crystal, symmetry, system, method, lifetime of electrons at 2 eV by G0W0 from PBEsol [fs], inelastic mean free path of electrons at 2 eV by G0W0 from PBEsol [nm], lifetime of holes at 2 eV by G0W0 from PBEsol [fs], inelastic mean free path of holes at 2 eV by G0W0 from PBEsol [nm], inelastic mean free path of electrons at 5 eV by G0W0 from PBEsol [nm]
PdGeSe, P213, start: PBEsol, G₀W₀@PBEsol, 11.4, 4.1, 9.3, 2.6, 0.7